Computed values

According to GGA-PBEsol, Co2Pt7 (P-31m) has a net magnetic moment μ of 0.7 Bohr magnetons per atom.

At the r²SCAN level, ordered In0.5Ga0.5N (Pmc21, #26) (remark: without LO-TO splitting) shows a highest optical phonon frequency at Γ of 662 cm-1.

At the HSE06 with spin–orbit coupling level, holes in Na2CdCl4 (Pbam, #55) shows a Seebeck coefficient S at T = 300 K and doping concentration 1e+18 cm⁻³ of 748 μV K⁻¹, a Seebeck coefficient S at T = 300 K and doping concentration 1e+19 cm⁻³ of 550 μV K⁻¹, a Seebeck coefficient S at T = 300 K and doping concentration 1e+20 cm⁻³ of 354 μV K⁻¹ and a Seebeck coefficient S at T = 300 K and doping concentration 1e+21 cm⁻³ of 169 μV K⁻¹.

At the r²SCAN level, Ir2PtZn4 (Cmmm) shows a shortest Zn–Zn bond length of 2.55 Å, a NN Ir–Zn separation of 2.58 Å and a NN Pt–Zn separation of 2.58 Å.

According to r2SCAN+U, HfVO4 (P2/c, #13) has an E_form of -3.2 eV per atom.

According to r2SCAN with spin–orbit coupling, CoMn2Te4 (Fd-3m, #227) has an orbital moment μL of Co for spins parallel to the a axis of 0.163 μ_B, an orbital moment μL of Mn for spins parallel to the a axis of 0.039 μ_B and an orbital moment μL of Te for spins parallel to the a axis of 0.009 μ_B.

At the r2SCAN+U level, Li2NiSn3O8 (R-3m) shows an ab-plane effective electron mass of 0.35 mₑ and an electron effective mass me* along the c direction of 0.43 mₑ.

According to r²SCAN, ordered AuGaSe1.5S0.5 (C2, #5) has a bulk modulus K of 32 GPa.

According to r²SCAN, NaSr4Sb3O12 (P21/c) has a vib. free energy (50 K) of 59 meV per atom, a vib. free energy (100 K) of 57 meV per atom, a vib. free energy (200 K) of 46 meV per atom, a vib. free energy (298 K) of 27 meV per atom, a vib. free energy (600 K) of -70 meV per atom and a vib. free energy (1000 K) of -254 meV per atom.

According to r2SCAN+rVV10, ordered In0.75Ga0.25Sb (I-42m, #121) has an E_form of -0.2 eV per atom.

According to r²SCAN, Mn2Co3Al (Cmmm, #65) has a mean atomic volume of 11 Å³/atom.

According to r²SCAN, Rb6AsBi (P-6m2, #187) has a mean atomic volume of 48 Å³/atom.

According to GGA-PBEsol, TiB4 (Immm, #71) has a D(E) averaged from about 0.2 eV below to about 0.2 eV above EF of 0.278 states/eV per atom.

At the r2SCAN+rVV10 level, GaRhO3 (Cmc21, #36) shows a modulus of rigidity (G) of 66.5 GPa, a Young's modulus E of 167 GPa, a Poisson ratio of 0.26, a density of 6.86 g/cm3, a bulk modulus −V(∂P/∂V) of 90.6 GPa and an AU of 1.3.

At the B1WC level, ordered KCsS0.5Se0.5 (P4mm, #99) shows a theoretical lowest direct bandgap of 2.714 eV and a median energy of optical excitations of 6.202 eV.

According to r²SCAN, Sc2P3N7 (P-421m) has a mean onsite force constant of the scandium atoms of 185 N/m, a mean onsite force constant of the phosphorus atoms of 780 N/m and a mean onsite force constant of the nitrogen atoms of 416 N/m.

According to r²SCAN, YCuZnAs2 (P3m1) has a bulk modulus K of 87 GPa.

At the GGA-PBEsol level, the V2H(110) surface (C222, #21) shows a γ_surf of 2.5 J/m².

At the r²SCAN level, Nb3W2Mo (Cmmm) shows a Fermi-level density of states of 0.55 per eV per atom.

According to r2SCAN+rVV10 shifted to the HSE06 gap, NpIClF (R3m, #160) has a n(E ⊥ c) at 589 nm of 2.03 and a refractive index nc at 589 nm of 2.00.

According to r2SCAN+rVV10 shifted to the HSE06 gap, Mg4Se3S (Pmn21) has a real part of the refractive index for E ∥ a at 589 nm of 2.13, a refractive index along the b axis at 589 nm of 2.13 and a refractive index nc at 589 nm of 2.15.

At the r²SCAN level, the Mg2Hf3O8(0001) surface (P63mc, #186) (remark: may be polar) shows a γ_surf of 1.0 J/m².

At the r²SCAN level, Ag3CuBr8 (R-3m, #166) (at p = 1 GPa) shows a reflectivity R(λ = 589 nm) of 34.41 %, an index of refraction n for 589 nm light of 1.038, an extinction coefficient k at 589 nm of 1.475, an index of refraction n for 193 nm light of 2.172 and an extinction coefficient k at 193 nm of 0.648.

According to r²SCAN, CrIr2Zn2 (I4/mmm, #139) has a real dielectric function ε1(633 nm) of 17 and an imaginary part of the dielectric constant at a wavelength of 633 nm of 40.